Simulation summary

Formula & Space group & Method & Remark & Result \\
\hline
Ti$_{16}$Sn$_3$RuO$_{40}$ & P1 & r²SCAN & - & maximum local magnetic moment 1.11 Bohr magnetons; magnetic polarization J 0.00 T; lowest energy among non-FM spin configurations, referenced to FM -6 meV per magnetic atom \\
In2VTe4 & P-3m1 & r2SCAN+rVV10 & the magnetic order is undecided & maximum local magnetic moment 2.60 Bohr magnetons; magnetic polarization J 0.00 T; lowest energy among non-FM spin configurations, referenced to FM -1 meV per magnetic atom \\
Fe8RuSe15 & R3 & r²SCAN & - & maximum local magnetic moment 0.96 Bohr magnetons; magnetic polarization J 0.00 T; lowest energy among non-FM spin configurations, referenced to FM -1 meV per magnetic atom \\
Y2Cu2O5 & Pm & r2SCAN+U & - & maximum local magnetic moment 0.63 Bohr magnetons; magnetic polarization J 0.00 T; lowest energy among non-FM spin configurations, referenced to FM -45 meV per magnetic atom \\
Rb2WBr6 & Fm-3m, cubic & r²SCAN & - & maximum local magnetic moment 1.30 Bohr magnetons; magnetic polarization J 0.00 T \\
CoSn$_2$O$_2$F$_3$ & Pc & r2SCAN+U+rVV10 & - & maximum local magnetic moment 2.62 Bohr magnetons; magnetic polarization J 0.00 T; lowest energy among non-FM spin configurations, referenced to FM -14 meV per magnetic atom \\
YFeOs & Pnma & r²SCAN & - & maximum local magnetic moment 3.01 Bohr magnetons; magnetic polarization J 0.00 T; abs((N_↑ − N_↓)/(N_↑ + N_↓)) at E$_F$ 0.00 %; lowest energy among non-FM spin configurations, referenced to FM -274 meV per magnetic atom \\
Mo8O21 & C2 & HSE06 & - & maximum local magnetic moment 0.43 Bohr magnetons; magnetic polarization J 0.00 T \\
Fe$_2$Ge & Pbcm & r2SCAN+rVV10 & - & maximum local magnetic moment 2.77 Bohr magnetons; magnetic polarization J 1.53 T; abs((N_↑ − N_↓)/(N_↑ + N_↓)) at E$_F$ 58 %; lowest energy among non-FM spin configurations, referenced to FM 26 meV per magnetic atom \\
defect pyrochlore RbFe$_2$F$_6$ & - & r2SCAN+U & - & maximum local magnetic moment 4.06 Bohr magnetons; magnetic polarization J 0.00 T; lowest energy among non-FM spin configurations, referenced to FM -34 meV per magnetic atom \\
Cu8NiV7O32 & Cm & r2SCAN+U+rVV10 & - & maximum local magnetic moment 0.69 Bohr magnetons; magnetic polarization J 0.00 T; lowest energy among non-FM spin configurations, referenced to FM -5 meV per magnetic atom \\
TiV$_3$O & P4/nmm & r²SCAN & the magnetic order is undecided & maximum local magnetic moment 0.62 Bohr magnetons; magnetic polarization J 0.00 T; abs((N_↑ − N_↓)/(N_↑ + N_↓)) at E$_F$ 0.00 %; lowest energy among non-FM spin configurations, referenced to FM -2.3 meV per magnetic atom \\
Zn$_2$Ni$_2$O$_5$ & P$\bar{1}$ & r2SCAN+U & the magnetic order is undecided & maximum local magnetic moment 1.65 Bohr magnetons; magnetic polarization J 0.26 T; abs((N_↑ − N_↓)/(N_↑ + N_↓)) at E$_F$ 76 %; lowest energy among non-FM spin configurations, referenced to FM 2 meV per magnetic atom \\
sodium hexabromorhenate(IV) (Na$_2$ReBr$_6$) & R$\bar{3}$ & r2SCAN+rVV10 & - & maximum local magnetic moment 2.00 Bohr magnetons; magnetic polarization J 0.00 T; lowest energy among non-FM spin configurations, referenced to FM -9 meV per magnetic atom \\
LaNi$_4$Pd$_8$ & I4/mmm & r²SCAN & - & maximum local magnetic moment 0.97 Bohr magnetons; magnetic polarization J 0.28 T; abs((N_↑ − N_↓)/(N_↑ + N_↓)) at E$_F$ 65 %; lowest energy among non-FM spin configurations, referenced to FM 36 meV per magnetic atom \\
Y$_2$CuGe$_4$O$_{12}$ & P$\bar{1}$ & r²SCAN & the magnetic order is undecided & maximum local magnetic moment 0.71 Bohr magnetons; magnetic polarization J 0.05 T; lowest energy among non-FM spin configurations, referenced to FM 0.0 meV per magnetic atom \\
Ti$_2$Co$_2$NiCuIn$_2$ & P$\bar{4}$m2 & PBEsol & - & maximum local magnetic moment 0.79 Bohr magnetons; lowest energy among non-FM spin configurations, referenced to FM -12 meV per magnetic atom \\
Ni$_2$AlO$_4$ & Fd$\bar{3}$m & r²SCAN & the magnetic order is undecided & maximum local magnetic moment 1.34 Bohr magnetons; magnetic polarization J 0.53 T; abs((N_↑ − N_↓)/(N_↑ + N_↓)) at E$_F$ 100 %; lowest energy among non-FM spin configurations, referenced to FM 3 meV per magnetic atom \\
MnCo4Sn6 & Cm & r²SCAN & the magnetic order is undecided & maximum local magnetic moment 4.27 Bohr magnetons; magnetic polarization J 0.00 T; abs((N_↑ − N_↓)/(N_↑ + N_↓)) at E$_F$ 0.00 %; lowest energy among non-FM spin configurations, referenced to FM -1.6 meV per magnetic atom \\
Fe$_2$OCl$_4$ & P2$_1$/m & r2SCAN+U+rVV10 & - & maximum local magnetic moment 3.89 Bohr magnetons; magnetic polarization J 0.00 T; lowest energy among non-FM spin configurations, referenced to FM -35 meV per magnetic atom \\
nickel orthotitanate (Ni$_2$TiO$_4$) & Fd$\bar{3}$m & r²SCAN & the magnetic order is undecided & maximum local magnetic moment 1.63 Bohr magnetons; magnetic polarization J 0.65 T; lowest energy among non-FM spin configurations, referenced to FM 0.0 meV per magnetic atom \\
La16MnCu15Sb32 & I-42m & PBEsol & - & maximum local magnetic moment 3.41 Bohr magnetons; magnetic polarization J 0.00 T; abs((N_↑ − N_↓)/(N_↑ + N_↓)) at E$_F$ 0.00 %; lowest energy among non-FM spin configurations, referenced to FM -8 meV per magnetic atom \\
MnAuF3 & P1 & r2SCAN+U & the magnetic order is undecided & maximum local magnetic moment 4.01 Bohr magnetons; magnetic polarization J 0.67 T; abs((N_↑ − N_↓)/(N_↑ + N_↓)) at E$_F$ 26 %; lowest energy among non-FM spin configurations, referenced to FM 0.0 meV per magnetic atom \\
FeScAlCrTe$_6$ & P2$_1$/m & r2SCAN+rVV10 & - & maximum local magnetic moment 3.13 Bohr magnetons; magnetic polarization J 0.00 T; abs((N_↑ − N_↓)/(N_↑ + N_↓)) at E$_F$ 0.00 %; lowest energy among non-FM spin configurations, referenced to FM -25 meV per magnetic atom \\
KCoH3 & P63/mmc & r²SCAN & the magnetic order is undecided & maximum local magnetic moment 0.95 Bohr magnetons; magnetic polarization J 0.00 T; abs((N_↑ − N_↓)/(N_↑ + N_↓)) at E$_F$ 0.00 %; lowest energy among non-FM spin configurations, referenced to FM -3 meV per magnetic atom \\
NaTl$_2$CrF$_6$ & Fm$\bar{3}$m & r2SCAN+U & the magnetic order is undecided & maximum local magnetic moment 2.41 Bohr magnetons; magnetic polarization J 0.23 T; lowest energy among non-FM spin configurations, referenced to FM 0.0 meV per magnetic atom \\
MnFeSe2I & C2/m & r2SCAN+rVV10 & - & maximum local magnetic moment 4.33 Bohr magnetons; magnetic polarization J 0.00 T; lowest energy among non-FM spin configurations, referenced to FM -252 meV per magnetic atom \\
SnMo$_7$(P$_2$O$_7$)$_8$ & P$\bar{1}$ & r2SCAN+U & - & maximum local magnetic moment 1.15 Bohr magnetons; magnetic polarization J 0.16 T; lowest energy among non-FM spin configurations, referenced to FM 1 meV per magnetic atom \\
B2 MnNi & Pm$\bar{3}$m & r²SCAN & - & maximum local magnetic moment 3.78 Bohr magnetons; magnetic polarization J 2.25 T; abs((N_↑ − N_↓)/(N_↑ + N_↓)) at E$_F$ 39 %; lowest energy among non-FM spin configurations, referenced to FM 139 meV per magnetic atom \\
NaV$_3$O$_7$ & Pnma & r²SCAN & the magnetic order is undecided & maximum local magnetic moment 0.61 Bohr magnetons; magnetic polarization J 0.17 T \\
iron dioxide (FeO$_2$) & Ima2 & r2SCAN+U & the magnetic order is undecided & maximum local magnetic moment 3.12 Bohr magnetons; magnetic polarization J 0.00 T \\
SrBi2NiSe5 & Pnma & r²SCAN & - & maximum local magnetic moment 1.40 Bohr magnetons; magnetic polarization J 0.00 T; lowest energy among non-FM spin configurations, referenced to FM -14 meV per magnetic atom \\